CdPdGd [P-62m, hexagonal]
functional: r2SCAN
resistivity times mean free path along worst axis: 23.9 ×10⁻¹⁶ Ω m²
spin polarisation of current: 8 %

Sc4Rh3Ag [P4/mmm]
functional: r2SCAN
resistivity times mean free path along worst axis: 16.4 ×10⁻¹⁶ Ω m²

Ru4NiP3 [P6_3mc, hexagonal]
functional: r2SCAN
resistivity times mean free path along worst axis: 22.8 ×10⁻¹⁶ Ω m²

SnY3N [Cmcm, orthorhombic]
functional: r2SCAN
resistivity times mean free path along worst axis: 67.3 ×10⁻¹⁶ Ω m²

NbPd15Sn4 [P4/mmm]
functional: r2SCAN
resistivity times mean free path along worst axis: 144 ×10⁻¹⁶ Ω m²

SrCa2Ni9 [R-3m]
functional: r2SCAN
resistivity times mean free path along worst axis: 20.2 ×10⁻¹⁶ Ω m²
spin polarisation of current: 17 %

AlAu2 [Pnma, orthorhombic]
functional: r2SCAN
resistivity times mean free path along worst axis: 22.6 ×10⁻¹⁶ Ω m²

Al3ZnAg2 [P6_3/mmc, hexagonal]
functional: r2SCAN
resistivity times mean free path along worst axis: 15.3 ×10⁻¹⁶ Ω m²

IrBa4Br4 [C2/m, monoclinic]
functional: r2SCAN+rVV10
resistivity times mean free path along worst axis: 717 ×10⁻¹⁶ Ω m²

Sr6PS2Br3 [C2/m, monoclinic]
functional: r2SCAN+rVV10
resistivity times mean free path along worst axis: 29.6 ×10⁻¹⁶ Ω m²

SrAg4Al6 [P-6m2]
functional: r2SCAN
resistivity times mean free path along worst axis: 29.6 ×10⁻¹⁶ Ω m²

Pu3GeC [P6_3/mmc, hexagonal]
functional: r2SCAN
resistivity times mean free path along worst axis: 148 ×10⁻¹⁶ Ω m²
spin polarisation of current: 100 %

ordered YMg0.5Zn1.5 [P-3m1, trigonal]
functional: r2SCAN
resistivity times mean free path along worst axis: 22.5 ×10⁻¹⁶ Ω m²

HfTaCAs [P63mc]
functional: r2SCAN
resistivity times mean free path along worst axis: 44.9 ×10⁻¹⁶ Ω m²

Ga5Sc4La [P4/mmm, tetragonal]
functional: r2SCAN
resistivity times mean free path along worst axis: 81.8 ×10⁻¹⁶ Ω m²

La4SiAs2S [P2/m, monoclinic]
functional: r2SCAN+rVV10
resistivity times mean free path along worst axis: 123 ×10⁻¹⁶ Ω m²

Ga3Ni2La5 [Cmcm, orthorhombic]
functional: r2SCAN
resistivity times mean free path along worst axis: 33.9 ×10⁻¹⁶ Ω m²

BePt2Fe [P4/mmm, tetragonal]
functional: r2SCAN
resistivity times mean free path along worst axis: 9.62 ×10⁻¹⁶ Ω m²
spin polarisation of current: 34 %